Crystal  Space group  System  Functional  Result  expt.
ErAu3Al7  R-3c  -  DFT (r2SCAN)  heat capacity C_v at 50 K 69 J/(mol K); heat capacity C_v at 100 K 150 J/(mol K); heat capacity C_v at 200 K 226 J/(mol K); heat capacity C_v at 298 K 250 J/(mol K); heat capacity C_v at 600 K 268 J/(mol K); heat capacity C_v at 1000 K 272 J/(mol K)  -
V6InSn  Pmma  -  PBEsol+DMFT at 600 K with a fixed double counting  magnetic-ion contribution to the states at the poorer edge of the DMFT gap (0 if there is no gap or a wide band sets it) 0.00 %; electronic heat capacity coefficient by DMFT 36.0 mJ/(mol K²)  -
AgRuRh2Co2  Pmm2  1 + 1 superlattice  PBEsol+DMFT  Sommerfeld coefficient γ 47.592 mJ/(mol K²)  -
HfV4W  F-43m, cubic  -  PBEsol+DMFT  Sommerfeld coefficient γ 33.150 mJ/(mol K²)  -
α-Ti  P63/mmc, hexagonal  -  DFT (r2SCAN)  formation energy relative to the convex hull 22 meV atom⁻¹; cohesive energy E_c 4.67 eV per atom; density of states at the Fermi level 0.81 per eV per atom; bare Sommerfeld coefficient 1.91 mJ/(mol K²); ρ_calc 4.59 g/cm³  cohesive energy 470 kJ/mol (heat of atomisation), Sommerfeld coefficient 3.35 mJ/(mol K²) (hcp, specific heat), density 4.51 g/cm³ (α, hcp, 293 K)
FeNi4Pt3  Immm, orthorhombic  -  DFT (r2SCAN)  formation energy relative to the convex hull 17 meV atom⁻¹; cohesive energy E_c 5.22 eV per atom; density of states at the Fermi level 0.82 per eV per atom; bare Sommerfeld coefficient 15.36 mJ/(mol K²); ρ_calc 14.31 g/cm³; ΔH_f (incl. SOC) -0.172 eV per atom  -
GeTe  R-3m, rhombohedral  -  r2SCAN+rVV10  formation energy relative to the convex hull 0.0 meV atom⁻¹; cohesive energy E_c 3.35 eV per atom; density of states at the Fermi level 0.06 per eV per atom; bare Sommerfeld coefficient 0.26 mJ/(mol K²); ρ_calc 5.84 g/cm³; ΔH_f (incl. SOC) -0.064 eV per atom  GeTe (R3m): cohesive energy 589 kJ/mol (heats of formation), Sommerfeld coefficient 1.32 mJ/(mol K²) (low-temperature calorimetry), formation enthalpy -33.5 kJ/mol; GeTe (rhombohedral, low-temperature, R3m): density 6.2 g/cm³ (experimental density)
RhCu3Zn6  P21/m, monoclinic  -  DFT (r2SCAN)  formation energy relative to the convex hull 45 meV atom⁻¹; cohesive energy E_c 2.77 eV per atom; density of states at the Fermi level 0.26 per eV per atom; bare Sommerfeld coefficient 6.1 mJ/(mol K²); ρ_calc 8.81 g/cm³  -
SrCu4Zn8  I4/mmm, tetragonal  -  DFT (r2SCAN)  formation energy relative to the convex hull 50 meV atom⁻¹; cohesive energy E_c 2.38 eV per atom; density of states at the Fermi level 0.40 per eV per atom; bare Sommerfeld coefficient 12.2 mJ/(mol K²); ρ_calc 7.42 g/cm³  -
B2 RhY  Pm-3m  -  DFT (PBEsol)  isotropically averaged linear thermal expansion coefficient (TEC) at 300 K 9.471 ×10⁻⁶ K⁻¹; mode-averaged Grüneisen parameter at T = 300 K 1.647; heat capacity C_p at 300 K 49.54 J/(mol K); entropy S at T = 298.15 K 77.94 J/(mol K)  -
MoSn3S4Se4  P3m1, trigonal  -  PBEsol+DMFT  Sommerfeld coefficient γ 12.42 mJ/(mol K²)  -
Sr8PdRh3O16  I-4, tetragonal  -  DFT (r2SCAN)  formation energy relative to the convex hull 6 meV atom⁻¹; cohesive energy E_c 5.04 eV per atom; density of states at the Fermi level 0.20 per eV per atom; bare Sommerfeld coefficient 13.2 mJ/(mol K²); ρ_calc 5.91 g/cm³  -